Simulation summary

PdAlTe2 (space group R3m)
functional: r2SCAN+rVV10
absolute value of the nuclear quadrupole coupling constant of aluminum: 4.34 MHz
highest zero-field quadrupole resonance frequency of the Al nuclei: 1.30 MHz

Fm-3m Au(111) on P42/mnm MoO2(100), fit 4
functional: r2SCAN+rVV10
work per unit area to separate the interface into two free surfaces: 0.553 J/m^2
smallest cross-interface atomic separation: 2.39 Å
contact potential difference V_CPD: -1.04 eV

HfRh3B (space group Pm-3m), positive charge carriers (holes)
functional: r2SCAN+SOC
remark: The undoped crystal's own electrons and holes change the coefficient by 10 μV/K or more up to 10²⁰ per cm³ at 300 K, up to 10²¹ at 600 K and up to 10²¹ at 900 K, and the second set's often at heavier doping and lower temperature too. Those values, of which some even have their sign reversed, hang on the gap, and on giving electrons and holes the same relaxation time. r2SCAN usually makes a gap too narrow. HSE06 gives these bands a gap of 0.11 eV
thermopower at room temperature for a doping level of 1e+18 cm⁻³: 5 uV/K
thermopower at room temperature for a doping level of 1e+19 cm⁻³: 57 uV/K
thermopower at room temperature for a doping level of 1e+20 cm⁻³: 229 uV/K
thermopower at room temperature for a doping level of 1e+21 cm⁻³: 111 uV/K

Cd4SSeTe2 (space group P-42m), +6.75% shear strain between [001] and [100]
functional: hybrid DFT (HSE06)
average nearest-neighbor distance ⟨dNN⟩: 2.657 Å
smallest first-neighbour distance of selenium: 2.685 Å
maximum first-shell bond length around selenium: 2.694 Å

AgInTeSe (space group P1), P1 ordered phase, 58% dissimilar pairs
functional: DFT-PBEsol
relative energy E_rel (reference: I212121 ordering): -1.456 meV atom⁻¹

CaPt3P (space group I4mm)
functional: DFT-PBEsol
elastic stiffness coefficient c33: 287.7 GPa
elastic stiffness coefficient c44: 59.93 GPa
isotropic Poisson ratio (VRH): 0.342
longitudinal sound velocity vl (polycrystalline): 4.371 km/s
vt (polycrystal): 2.142 km/s
ΘD (elastic): 278.0 K

Ag(BF4)2 (space group C2/m)
functional: r2SCAN+rVV10
energy of exfoliation: 22.5 meV Å⁻²
E_exf: 53 meV atom⁻¹
single-layer ionization energy (IE): 10.35 eV
χ (monolayer): 9.26 eV
net magnetisation M of the isolated layer: 1 μB per formula unit

KPr2TaO6 (space group C2/m)
functional: DFT (r2SCAN)
enthalpy of formation: -3.28 eV atom⁻¹

CsBiO2 (space group C2/c)
functional: DFT (r2SCAN)
enthalpy of formation: -1.45 eV atom⁻¹

SrTb2S4 (space group Pnma), T/K = 300
functional: DFT (r2SCAN)
κL along a: 1.2 W m⁻¹ K⁻¹
phonon thermal conductivity along b: 3.4 W m⁻¹ K⁻¹
c-axis lattice thermal conductivity: 1.7 W m⁻¹ K⁻¹

amorphous O-In (40 at.% In, balance O), Cl substitutional on O (ClO), average over sites, Fermi level at the valence band maximum, referenced to the Cl2 and O2 molecules
functional: hybrid DFT (HSE06)
remark: this method failed its lab check; a learned potential made the glass
formation energy in charge state +1: -0.41 eV

BaZn2V2O8 (space group P-3)
functional: DFT (r2SCAN)
bandgap pressure coefficient αP: 5.1 meV/GPa
computed band-gap deformation potential dE_g/d ln V: -0.37 eV
computed change in the smallest direct energy gap per unit volumetric strain: -0.30 eV
bulk modulus: 72.4 GPa

Ba2MgCu3Sn4 (space group P-4m2)
functional: DFT (r2SCAN)
mean Bader effective charge QB of Ba: 1.23 e
mean Bader effective charge QB of Mg: 1.47 e
mean Bader effective charge QB of Cu: -0.39 e
mean Bader effective charge QB of Sn: -0.69 e

CsBiP2S6 (space group P21)
functional: r2SCAN+rVV10
computed change in the smallest direct energy gap per unit volumetric strain: 0.53 eV
bulk modulus: 18.5 GPa

Bi2Se3 (space group C2/m)
functional: r2SCAN+rVV10
remark: elastically unstable
C11: 50.0 GPa
C12: 13.0 GPa
C13: 14.7 GPa
C22: 87.1 GPa
C23: 18.3 GPa
C33: 26.7 GPa

Cs2YHg3F12 (space group R-3m)
functional: DFT (r2SCAN)
Im ε_inter at ħω = 3 eV: 0.31
Im ε_inter at ħω = 5 eV: 0.36

Heusler TiFe2Sn (space group Fm-3m), +5.4% shear strain between [001] and [110]
functional: MACE-MPA-0 (machine-learned potential)
lowest zone-centre optic mode frequency (negative when imaginary): 216.0 cm^-1

Ca(PF6)F (space group P-1), T/K = 300
functional: DFT (r2SCAN)
phonon frequency below which 50% of the heat is carried: 55 cm^-1
phonon frequency below which 90% of the heat is carried: 312 cm^-1

Cu2CdGeTeSe3 (space group Cm), interstitial H atom (H_i), growth conditions most conducive to defect formation
functional: r2SCAN+rVV10 with HSE06 band edges
formation energy (EF = Eg/2): 1.62 eV

Cs2SnF6 (space group Fm-3m)
functional: DFT (r2SCAN)
ρ: 4.332 g cm⁻³
average nearest-neighbor distance ⟨dNN⟩: 2.263 Å
unit-cell parameter a: 9.143 Å
⟨d⟩ from the Cs site to its 12 NNs: 3.247 Å

LaCu (space group Pnma)
functional: DFT (r2SCAN)
temperature coefficient of resistivity at room temperature: 0.34 % per K
volume resistivity at 77 K: 19 μΩ cm
electrical resistivity ρ at room temperature of a 8 nm wire oriented along the most favourable of the three axes: 86 μΩ cm
current-weighted MFP at room temperature: 4.1 nm
Drude momentum relaxation time at room temperature: 9.5 fs
electronic heat conductivity λe at room temperature by the Wiedemann–Franz–Lorenz law: 8.5 W m⁻¹ K⁻¹

ordered Ga0.75Al0.25P (space group I-42m), P-on-Ga antisite (PGa), position 2a, x/a = 0, y/b = 0, z/c = 0
functional: r2SCAN with HSE06 band edges
unpaired-electron count n_unp at a net charge of +2: 0.00
unpaired-electron count n_unp at a net charge of +1: 1
unpaired-electron count n_unp at a net charge of 0: 0.00
unpaired-electron count n_unp at a net charge of -1: 1

LiCaTmF6 (space group P42nm), native F interstitial (F_i)
functional: r2SCAN with HSE06 band edges
remark: 4f levels left out
ε(+/-) − Ev: 1.23 eV
Ec − ε(+/-): 8.02 eV

NiRhAu2 (space group P4mm)
functional: DFT (r2SCAN)
mean Bader effective charge QB of Ni: 0.32 e
mean Bader effective charge QB of Rh: -0.04 e
mean Bader effective charge QB of Au: -0.14 e